Simulation summary

Calculations on ZrTiPd2Si2 in No. 160 (biaxially strained by +2.4% in the (11-20) plane) with HSE06 yield a strain perpendicular to the (11-20) plane of -2.004 %.
With r2SCAN, we obtain for delta-Pd2Al3 (biaxially strained by +1% in the (11-20) plane) a strain perpendicular to the (11-20) plane of -0.799 %.